First-principles data

crystal	symmetry	case	method	remark	net magnetization [μB/atom]
monoclinic Ra₂AcRuO₆ (radium actinium ruthenium oxide)	C2/m	-	r²SCAN	-	0.00
trigonal Co₂Ni₂Cu intermetallic	P3̄m1	-	r²SCAN	the magnetic order is undecided	0.00
cubic Ti₄V₃Co intermetallic	Im3̄m	-	r²SCAN	-	0.00
cubic ytterbium monoarsenide	Fm3̄m	-	optB88-vdW	-	0.00
orthorhombic Co₃PdPtNi₃ intermetallic	Fmmm	-	r²SCAN	-	1.12
hexagonal vanadium(IV) telluride	P6̄m2	+2% isotropic strain within the (0001) plane	rev-vdW-DF2+U+SOC	-	0.45
Ce2AgAuSi2	P3m1	-4.5% uniaxial strain along [1-100]	PBEsol+SOC	-	0.27
trigonal Sn₃GeS₈	P3̄m1	-	HSE06+D3	-	0.00